LaLuV2O8 (space group I-4m2) was studied in DFT-PBEsol, where its unit cell volume (24 atoms) equals 331.1 Å³.
Within DFT (LDA), scandium aluminum nitride (ScAl$_{3}$N$_{4}$) (space group Pm$\bar{3}$m) is found to have a unit cell volume of 71.46 Å³ and a number of formula units Z of 1.
Within DFT-PBEsol, cadmium zinc oxide (CdZnO$_{2}$) (space group P3m1) is found to have a conventional cell volume of 55.76 Å³ and a number of formula units Z of 1.
Within rVV10, Sb6S3Se2Te4 (space group Cm) is found to have a cell volume of 908.4 Å³ and a number of formula units Z of 2.
K$_{2}$FCl (space group R$\bar{3}$m) was studied in DFT-HSE06, where its unit cell volume (hexagonal axes, Z = 3) equals 301.6 Å³ and its volume per atom equals 25.14 Å³.
KMn$_{4}$NCl$_{6}$ (space group Pma2) was studied in DFT-HSE06, where its unit cell volume equals 602.9 Å³, its number of atoms in the cell equals 24 and its volume per atom equals 25.12 Å³.
intermetallic Co$_{2}$PtNi (space group Pmmm) was studied in DFT-PBE, where its unit cell volume equals 49.04 Å³ and its number of formula units Z equals 1.
Zr2P2O (space group C2/m) was studied in PET-MAD-S 1.6 (machine-learned potential), where its unit cell volume equals 378.2 Å³ and its number of atoms in the cell equals 20.
Within r2SCAN+rVV10, vanadium molybdenum germanide (V$_{3}$Mo$_{3}$Ge$_{2}$) (space group R32) is found to have a volume of the conventional unit cell (hexagonal axes, Z = 3) of 335.3 Å³.
Rb2PdC2 (space group P-3m1) was studied in DFT-r2SCAN, where its volume of the unit cell equals 132.3 Å³, its number of formula units Z equals 1 and its volume per atom equals 26.46 Å³.
Hf$_{3}$ZrGeSi (space group C2) was studied in PET-MAD-S 1.6 (machine-learned potential), where its unit cell volume (12 atoms) equals 228.8 Å³.
Sr$_{3}$Ge$_{2}$O$_{7}$ (space group I4/mmm) was studied in DFT-r2SCAN, where its unit cell volume (24 atoms) equals 291.4 Å³.
hafnium tantalum titanium nitride (HfTaTi$_{2}$N$_{4}$) (space group I$\bar{4}$m2) was studied in DFT-r2SCAN, where its volume of the conventional unit cell (Z = 2) equals 165.6 Å³.
Hf$_{4}$Zr$_{2}$C$_{5}$N (space group Cm) was studied in DFT-PBEsol, where its unit-cell volume equals 294.1 Å³, its number of formula units Z equals 2 and its volume per atom equals 12.25 Å³.
Within r2SCAN+rVV10, EuCdBr4 (space group P2/m) is found to have a unit cell volume of 191.8 Å³ and a number of formula units Z of 1.
Within DFT-r2SCAN, yttrium aluminum silicide (Y$_{2}$Al$_{3}$Si$_{2}$) (space group C2/m) is found to have a unit cell volume of 266.6 Å³, a number of atoms in the cell of 14 and a volume per atom of 19.04 Å³.
Y2O2Te (space group I4/mmm) was studied in DFT-PBEsol, where its unit cell volume equals 186.1 Å³, its number of formula units Z equals 2 and its volume per atom equals 18.61 Å³.
intermetallic RuIr (space group P$\bar{6}$m2) was studied in PET-OMAD-S (machine-learned potential), where its unit cell volume (2 atoms) equals 27.31 Å³.
Within DFT-PBEsol, intermetallic La$_{4}$In$_{3}$ (space group R$\bar{3}$) is found to have a unit cell volume (hexagonal axes, Z = 6) of 1246 Å³.
Ru6Ge2Si (space group P-6) was studied in SCAN, where its volume of the conventional unit cell (Z = 1) equals 124.2 Å³ and its volume per atom equals 13.80 Å³.
SrCO$_{3}$ (space group P2$_{1}$/m) was studied in DFT-PBE, where its unit-cell volume (10 atoms) equals 138.7 Å³.
Within PET-OMat-S (machine-learned potential), bismuth iron oxide (BiFeO$_{3}$) (space group R3m) is found to have a cell volume (hexagonal axes) of 202.5 Å³ and a number of atoms in the cell of 15.
Within DFT-r2SCAN, AgAlSeS (space group I2$_{1}$2$_{1}$2$_{1}$) is found to have a unit cell volume of 364.2 Å³, a number of atoms in the cell of 16 and a volume per atom of 22.76 Å³.
tantalum tungsten carbide (TaW$_{2}$C) (space group I4/mmm) was studied in r2SCANh, where its cell volume V (8 atoms) equals 110.9 Å³.
intermetallic AuAgInSn$_{3}$ (space group Pmm2) was studied in HISS, where its unit-cell volume equals 148.7 Å³ and its number of atoms in the cell equals 6.
rhombohedral Sb (space group R$\bar{3}$m) was studied in PET-OMAD-S (machine-learned potential), where its conventional cell volume (hexagonal axes) equals 178.6 Å³, its number of atoms in the cell equals 6 and its volume per atom equals 29.77 Å³.
CaAg$_{2}$GeS$_{4}$ (space group I222) was studied in DFT-r2SCAN, where its unit cell volume (Z = 2) equals 350.4 Å³.
intermetallic Mo$_{2}$Co (space group Fm$\bar{3}$m) was studied in MACE-MPA-0 (machine-learned potential) (remark: not the ground state), where its unit-cell volume (12 atoms) equals 185.6 Å³.
Al (space group P6$_{3}$/mmc) was studied in DFT-r2SCAN, where its conventional cell volume equals 140.0 Å³ and its number of atoms in the cell equals 8.
Within HSE06+D3, PH2F3 (space group Cmcm) (remark: doubtful: two programs disagree under rVV10) is found to have a volume of the conventional unit cell of 280.6 Å³ and a number of atoms in the cell of 24.
Within r2SCAN+D3, La$_{3}$CuO$_{2}$S$_{3}$ (space group Pnma) is found to have a cell volume (Z = 4) of 684.7 Å³.
CaGe$_{4}$O$_{9}$ (space group C2) was studied in MACE-MPA-0 (machine-learned potential), where its conventional cell volume equals 352.4 Å³, its number of atoms in the cell equals 28 and its volume per atom equals 12.59 Å³.